Within DFT (r2SCAN), AgPd2RhSc4 (#166) is found to have a unit cell volume (hexagonal axes) of 433.2 Å³, a number of formula units Z of 3 and a volume per atom of 18.05 Å³. ordered Cs2AgTa0.5Nb0.5Se4 (#22) was studied in DFT (r2SCAN), where its volume of the unit cell (64 atoms) equals 2318 Å³. Within DFT (PBEsol), In3Hg2Ag3Te6Se2 (#1) is found to have a volume of the unit cell of 510.1 Å³, a number of formula units Z of 1 and a volume per atom of 31.88 Å³. Within DFT (r2SCAN), Sn5PbSe5S (#8) is found to have a unit-cell volume of 666.8 Å³ and a number of atoms in the cell of 24. Within DFT (r2SCAN), Ag16Hg8Ge7RuO32 (#1) is found to have a volume of the unit cell (Z = 1) of 958.1 Å³ and a volume per atom of 14.97 Å³. Within r²SCAN+D4, ScGeSe3 (#36) is found to have a unit-cell volume of 482.2 Å³ and a number of atoms in the cell of 20. In2AuRh (#123) was studied in DFT (r2SCAN), where its volume of the unit cell equals 72.36 Å³ and its number of atoms in the cell equals 4. Within DFT (PBEsol), ThSi2-type YSi2 (I41/amd) is found to have a conventional cell volume (Z = 4) of 224.5 Å³ and a volume per atom of 18.71 Å³. Within PET-MAD-S 1.6 (machine-learned potential), TcK2F6 (#164) is found to have a unit cell volume of 130.5 Å³ and a number of atoms in the cell of 9. AuPt3Mg4Sb4 (#215) was studied in DFT (PBEsol), where its unit cell volume (12 atoms) equals 252.2 Å³. Within r²SCAN+rVV10, AlGaMnTe3Se (#3) is found to have a conventional cell volume (Z = 2) of 413.4 Å³ and a volume per atom of 29.53 Å³. Within DFT (r2SCAN), SrCa2Zr3N6 (C2/m) is found to have a unit-cell volume of 330.0 Å³, a number of formula units Z of 2 and a volume per atom of 13.75 Å³.